Calculated properties

Within r2SCAN meta-GGA, Rh3 Sn2 Ti2 in R3m is found to have a unit cell volume (hexagonal axes, Z = 3) of 358.5 Å³ and a volume per atom of 17.07 Å³.